Computed values

formula & symmetry & case & theory & result \\
\hline
Sr2CoMoO6 & C2/m & Sr 3d5/2 core level & HSE06 hybrid DFT & binding energy from the valence band top 130.61 eV \\
P$\bar{3}$m1 SrZn$_{2}$As$_{2}$(0001) covered by Fm$\bar{3}$m Cu(111) & - & - & r2SCAN+rVV10 & shortest distance across 2.49 Å; interface dipole 1.18 eV \\
Cs3RbAg2P2 & Pm & - & r2SCAN+rVV10 & hole mass (at 4° from [10−1]) 1.1 m_e; hole mass (along b) 2.4 m_e; hole mass (at 2° from [101]) 3.1 m_e \\
monoclinic Y$_{4}$PtTe$_{2}$S & P2/m, #10 & - & r2SCAN+rVV10 & states at Fermi level with spin-orbit coupling 0.49 per eV per atom \\
monoclinic ScWMo$_{4}$ & C2/m, #12 & - & r2SCAN meta-GGA & volume 16 Å³/atom \\
trigonal InSn$_{2}$Te$_{3}$ & P$\bar{3}$m1, #164 & - & DFT (PBEsol) & volume 30 Å³/atom \\
tetragonal Sr$_{2}$Zn$_{3}$Ga$_{4}$Al & P$\bar{4}$m2, #115 & - & r2SCAN meta-GGA & interband ε2 (3 eV) 18; interband ε2 (5 eV) 5.0 \\
triclinic LaFe$_{2}$SnO$_{6}$ & P1, #1 & - & r2SCAN+U & net spin moment (with spin-orbit coupling) 1.00 μB per formula unit \\
B2 cobalt aluminide & Pm$\bar{3}$m, #221 & - & MACE-MPA-0 (machine-learned potential) & volume 12 Å³/atom \\
YScCu2Si2 & P-3m1 & - & r2SCAN meta-GGA & states at the Fermi level 0.34 per eV per atom \\
Tm2O2(CN2) & P-3m1 & at 600 K & r2SCAN meta-GGA & frequency below which heat is carried in 100 nm grains (50%) 87 cm-1; frequency below which heat is carried in 100 nm grains (90%) 195 cm-1 \\
orthorhombic HfIrCu & Cmcm, #63 & - & r2SCAN meta-GGA & unscreened plasma energy of free electrons 4.26 eV; least unscreened plasma energy over polarisations 3.84 eV; lowest plasmon 15.07 eV; plasmonic quality −ε1/ε2 at 633 nm 0.12; sunlight absorbed by an opaque piece 41 %; daylight through a 10 nm film 27 % \\